DFT results

According to r2SCAN+U, ordered W0.5Mo0.5O2 (Cmmm) (300 K) has a median group velocity of heat-carrying phonons along the direction of highest thermal conductivity of 3.3 km s⁻¹ and a median relaxation time of heat-carrying phonons along the highest-κ direction of 16 ps. At the r²SCAN level, EuGe (Cmcm) shows a saturation magnetic polarisation J_s of 1.60 T and an electron spin polarisation at ε_F of 82 %. According to r²SCAN, BaSeO4 (I41/a) (at 300 K) has a volumetric specific heat at constant volume of 1.98 MJ/(m³ K). According to r²SCAN, Ba2Rh5B4 (Fmmm) has a shear elastic modulus of 76.7 GPa, a Young's modulus of 196 GPa, a Poisson's ratio ν of 0.28, a density ρ of 8.35 g cm⁻³, a bulk modulus B of 146 GPa and an elastic anisotropy index Aᵁ of 0.29. According to r²SCAN, a (0 0 1)-oriented surface of Hf2Hg (I4/mmm) (top layer a half layer of Hg, then Hf) has a direction-averaged surface stress (tensile positive) of 3.3 N/m. At the HSE06 level, zirconium on the lanthanum site (ZrLa) in La2SiO5 (C2/c) (8f site at (0.15, 0.12, 0.83)) shows a (1+/0) donor level above the valence band of 5.40 eV and a (1+/0) donor level below the conduction band of 0.89 eV. According to r²SCAN, Sr3Pd4Ge4 (Immm) has a nearest-neighbour spacing d(Ge–Ge) of 2.45 angstrom, a Pd–Ge nearest-neighbor distance of 2.51 angstrom, a Sr–Ge nearest-neighbor distance of 3.29 angstrom and a Sr–Pd nearest-neighbor distance of 3.33 angstrom. At the r2SCAN+rVV10 with HSE06 band edges level, Mo vacancy in WMo3Se8 (P-6m2) (site 2h at 1/3 2/3 0.25) (remark: further charges may be stable) shows a 300 K emission peak width (FWHM) for capture of a CBM electron by the 0 charge state of 0.21 eV. At the HSE06 + spin-orbit coupling level, holes in cubic perovskite CsMgF3 shows a maximum S²σ/τ at 300 K of 25 ×10¹⁰ W/(m K² s), a maximum S²σ/τ at 600 K of 51 ×10¹⁰ W/(m K² s) and a maximum S²σ/τ at 900 K of 59 ×10¹⁰ W/(m K² s). At the r2SCAN+rVV10 level, P63/mmc Ru(0001) on P42/nmc ZrO2(101) shows a shortest interatomic distance across the interface of 2.09 angstrom and a potential step due to the interface dipole of 0.60 eV. At the r²SCAN level, Ho7Rh3 (P6_3mc) shows a V_zz at the Rh nucleus of 8.38 ×10²¹ V/m² and an EFG asymmetry parameter η at the Rh site of 0.27. According to r²SCAN, a (1 0 0)-oriented surface of Fe13Ge3 (Pm-3m) (top layer 4 Fe, then Fe3Ge) has a WF of 3.88 eV. According to r²SCAN, La8Ag (I4/mmm) has a hyperbolic spectral bandwidth Δ(ħω) of 0.00 eV and a mean interband ε″ (800–2500 nm) of 70. According to HSE06, Rb3UNp2Se6 (C2/m) has a computed bandgap energy of 0.90 eV. At the r2SCAN+rVV10 level, PbS (Pnma) (300 K) shows a median group velocity of heat-carrying phonons along the direction of highest thermal conductivity of 1.3 km s⁻¹ and a median relaxation time of heat-carrying phonons along the highest-κ direction of 6.3 ps. According to r²SCAN, Li2W2O7 (P-1) has a second-order elastic constant C11 of 140 GPa, a second-order elastic constant C12 of 41.1 GPa, a second-order elastic constant C13 of 32.7 GPa, a second-order elastic constant C22 of 111 GPa, a second-order elastic constant C23 of 52.3 GPa and a second-order elastic constant C33 of 85.7 GPa.